DFT results

BaGa2GeS6 (P1, triclinic) | r²SCAN+rVV10 | net magnetic moment μ 0.0 μ_B/atom
Ca4SbAsO (I4mm) | r²SCAN+rVV10 | net magnetic moment μ 0.0 μ_B/atom